LDA predicts that Ba2TiPdO6 in Fm-3m has a unit cell volume (Z = 4) of 489.3 Å³.

rVV10 predicts that ZrTiSnS6 in P3m1 has a unit cell volume of 199.3 Å³ and a number of formula units Z of 1.

PBEsol gives trigonal AgBi2 in P-3m1 a unit cell volume of 82.22 Å³ and a number of atoms in the cell of 3.

PET-OMat-S (machine-learned potential) gives Al4SbAs3 in Pmm2 a unit cell volume of 200.8 Å³ and a number of formula units Z of 1.